Simulation summary

crystal & symmetry & expt. & functional & remark & formation energy [eV/atom] \\
\hline
Ta2BaP2 & I4/mmm, no. 139 & - & LDA & - & -0.84 \\
Al2Cu3 & I4/mmm, no. 139 & Al2Cu3 (phase not stated): formation enthalpy -26.2 kcal/mol (298 K) & PET-OMAD-S (machine-learned potential) & - & -0.20 \\
Mo2VTiO6 & R3, no. 146 & - & PBEsol & doubtful: it relaxed to a cell whose proportions differ from the given one's by over 8% & -2.14 \\
FeAlGe & P4/nmm & - & r2SCAN & - & -0.10 \\